## Ti5Ir4In (P4/mmm)
r2SCAN meta-GGA results
electric field gradient (EFG) V_zz at indium nuclei: -12.4 ×10²¹ V/m²
indium electric field gradient (EFG) asymmetry parameter: 0.00
magnitude of e²qQ/h at the In site: 232 MHz
highest-frequency In NQR line: 38.7 MHz

## MgW2CoP4 (R3m)
r²SCAN+rVV10 results
V/N: 15 A^3/atom

## Rh2InSn2 (Pmmn)
r2SCAN meta-GGA results
electric field gradient (EFG) V_zz at indium nuclei: 11.5 ×10²¹ V/m²
indium electric field gradient (EFG) asymmetry parameter: 0.52
magnitude of e²qQ/h at the In site: 215 MHz
highest-frequency In NQR line: 35.1 MHz

## panichiite ((NH4)2SnCl6)
r²SCAN+rVV10 results
VB1–VB2 splitting: 0.00 eV

## SrO2 (C2/c)
r2SCAN meta-GGA results
dominant Raman mode frequency: 887 1/cm
% of total integrated Raman intensity in the dominant peak: 37
scattering efficiency per unit path length and solid angle of the strongest Raman peak: 220 ×10⁻⁹ per cm per sr
summed Raman efficiency ΣS_i (all peaks): 590 ×10⁻⁹ per cm per sr
mean ε_∞: 3.09

## Mg2HfPb (P4/mmm), shear strain of +4.5% between the [100] and [001] directions
HSE06 hybrid DFT results
density of states within about 0.2 eV of the Fermi energy: 0.358 states/eV per atom
average electron speed at the Fermi level: 7.082 10⁵ m/s
E_strain: 6.700 meV per atom
shear stress τ: 2.106 GPa

## ordered GaAs0.75P0.25 (P-43m), (100) surface, outermost layer a half layer of As, subsurface 2 Ga, from the bulk band edges
HSE06 hybrid DFT results
surface electron affinity: 3.8 eV

## FrCuInF6 (Imma)
r2SCAN meta-GGA results
magnitude of the spin contribution to the copper magnetic moment in the presence of SOC: 0.76 μB